DFT results

1. MgTaPd$_6$ [P4/mmm, tetragonal]: r2SCAN shear modulus 81.8 GPa, Young's modulus 213 GPa, Poisson ratio 0.30, density 11.6 g/cm³, hydrostatic bulk modulus 180 GPa, universal anisotropy index 0.77
2. La4SnBi2Te [I-4m2]: r2SCAN+rVV10 shear modulus 29.9 GPa, Young's modulus 75.6 GPa, Poisson ratio 0.26, density 7.13 g/cm³, hydrostatic bulk modulus 53.5 GPa, universal anisotropy index 1.9
3. La$_2$RuSi$_3$ [Fmmm, orthorhombic]: r2SCAN shear modulus 42.2 GPa, Young's modulus 110 GPa, Poisson ratio 0.31, density 5.88 g/cm³, hydrostatic bulk modulus 92.2 GPa, universal anisotropy index 1.2
4. KNbSe$_2$ [Cm, monoclinic]: r2SCAN+rVV10 shear modulus 33 GPa, Young's modulus 84 GPa